Computed values

Calculations on Nb3W4Cr (space group P4/mmm) with r2SCAN meta-GGA yield an energy above hull of 104 meV/atom, a cohesive energy of 6.78 eV/atom, a states at Fermi level of 0.47 per eV per atom, an unenhanced Sommerfeld coefficient of 8.96 mJ/(mol K²), a density of 13.78 g/cm³ and a formation energy with spin-orbit coupling of 0.063 eV/atom.
Calculations on Ca2HfTaP4 (space group P2/m) with r2SCAN meta-GGA yield an energy above hull of 54 meV/atom, a cohesive energy of 5.25 eV/atom, a states at Fermi level of 0.27 per eV per atom, an unenhanced Sommerfeld coefficient of 5.12 mJ/(mol K²), a density of 5.85 g/cm³ and a formation energy with spin-orbit coupling of -1.248 eV/atom.
Calculations on cubic strontium nickel silicide (SrNiSi) (space group P2$_{1}$3, #198) with r2SCAN meta-GGA yield an energy above hull of 0.0 meV/atom, a cohesive energy of 4.26 eV/atom, a states at Fermi level of 0.20 per eV per atom, an unenhanced Sommerfeld coefficient of 1.38 mJ/(mol K²) and a density of 4.66 g/cm³.
With r2SCAN meta-GGA, we obtain for tetragonal intermetallic WMoCr$_{2}$ (space group P4/mmm, #123) an energy above hull of 168 meV/atom, a cohesive energy of 4.98 eV/atom, a states at Fermi level of 0.46 per eV per atom, an unenhanced Sommerfeld coefficient of 4.32 mJ/(mol K²), a density of 11.69 g/cm³ and a formation energy with spin-orbit coupling of 0.167 eV/atom.
Calculations on cubic intermetallic YAgAu$_{2}$ (space group Fm$\bar{3}$m, #225) with r2SCAN meta-GGA yield an energy above hull of 55 meV/atom, a cohesive energy of 4.09 eV/atom, a states at Fermi level of 0.49 per eV per atom, an unenhanced Sommerfeld coefficient of 4.60 mJ/(mol K²), a density of 12.13 g/cm³ and a formation energy with spin-orbit coupling of -0.635 eV/atom.
With r2SCAN meta-GGA, we obtain for Ta8W2Ru (space group C2/m) an energy above hull of 2 meV/atom, a cohesive energy of 7.97 eV/atom, a states at Fermi level of 0.76 per eV per atom, an unenhanced Sommerfeld coefficient of 19.8 mJ/(mol K²), a density of 16.92 g/cm³ and a formation energy with spin-orbit coupling of -0.166 eV/atom.
Calculations on tetragonal calcium zirconium platinum germanide (Ca$_{2}$ZrPt$_{3}$Ge$_{4}$) (space group P$\bar{4}$m2, #115) with r2SCAN meta-GGA yield an energy above hull of 110 meV/atom, a cohesive energy of 5.08 eV/atom, a states at Fermi level of 0.37 per eV per atom, an unenhanced Sommerfeld coefficient of 8.8 mJ/(mol K²), a density of 8.83 g/cm³ and a formation energy with spin-orbit coupling of -0.825 eV/atom.
Calculations on tetragonal niobium palladium antimonide (NbPd$_{9}$Sb$_{2}$) (space group P4/mmm, #123) with r2SCAN meta-GGA yield an energy above hull of 58 meV/atom, a cohesive energy of 4.41 eV/atom, a states at Fermi level of 0.68 per eV per atom, an unenhanced Sommerfeld coefficient of 19.2 mJ/(mol K²), a density of 11.19 g/cm³ and a formation energy with spin-orbit coupling of -0.371 eV/atom.
With r2SCAN meta-GGA, we obtain for hexagonal intermetallic Zr$_{3}$Ni$_{2}$RhAl$_{3}$ (space group P$\bar{6}$2m, #189) an energy above hull of 24 meV/atom, a cohesive energy of 5.47 eV/atom, a states at Fermi level of 0.57 per eV per atom, an unenhanced Sommerfeld coefficient of 12.15 mJ/(mol K²) and a density of 6.48 g/cm³.
Calculations on rhombohedral barium yttrium sulfide (BaYS$_{2}$) (space group R3m, #160) with r2SCAN+rVV10 yield an energy above hull of 86 meV/atom, a cohesive energy of 5.47 eV/atom, a states at Fermi level of 0.54 per eV per atom, an unenhanced Sommerfeld coefficient of 5.12 mJ/(mol K²) and a density of 4.68 g/cm³.
With r2SCAN meta-GGA, we obtain for monoclinic intermetallic V$_{8}$CrAl$_{2}$ (space group C2/m, #12) an energy above hull of 149 meV/atom, a cohesive energy of 4.42 eV/atom, a states at Fermi level of 0.62 per eV per atom, an unenhanced Sommerfeld coefficient of 16.1 mJ/(mol K²) and a density of 5.67 g/cm³.
Calculations on rhombohedral intermetallic BaMgPtAg (space group R3m, #160) with r2SCAN meta-GGA yield an energy above hull of 62 meV/atom, a cohesive energy of 3.64 eV/atom, a states at Fermi level of 0.31 per eV per atom, an unenhanced Sommerfeld coefficient of 2.88 mJ/(mol K²), a density of 7.36 g/cm³ and a formation energy with spin-orbit coupling of -0.537 eV/atom.